{"formula": "TlKGe2Br6", "sg": "R3", "xc": "DFT (r2SCAN)", "remark": "without LO-TO splitting", "highest zone-center phonon [cm⁻¹]": 212}
{"formula": "NiIr2", "sg": "Immm", "xc": "DFT-PBEsol", "remark": "without LO-TO splitting", "highest zone-center phonon [cm⁻¹]": 221}
{"formula": "RuO2", "sg": "P21/c", "xc": "PBEsol+U", "remark": "without LO-TO splitting", "highest zone-center phonon [cm⁻¹]": 749, "experiment": "RuO2 (rutile, P42/mnm): highest zone-centre phonon 716 cm⁻¹ (single crystal, B2g, highest of Raman-active modes only, Raman scattering)"}
{"formula": "SnScBa", "sg": "P4/nmm", "xc": "HISS", "remark": "without LO-TO splitting", "highest zone-center phonon [cm⁻¹]": 213}
{"formula": "C4H4N8O2", "sg": "P21/c", "case": "3 GPa", "xc": "rVV10", "remark": "without LO-TO splitting", "highest zone-center phonon [cm⁻¹]": 3248}
{"formula": "RhY3O6", "sg": "R-3", "xc": "DFT (r2SCAN)", "remark": "without LO-TO splitting", "highest zone-center phonon [cm⁻¹]": 620}
{"formula": "VCr3AlSe8", "sg": "R3m", "xc": "DFT (r2SCAN)", "remark": "has imaginary modes; without LO-TO splitting", "highest zone-center phonon [cm⁻¹]": 341}
{"formula": "Ba5Rh2O9", "sg": "P321", "xc": "DFT (r2SCAN)", "remark": "without LO-TO splitting", "highest zone-center phonon [cm⁻¹]": 593}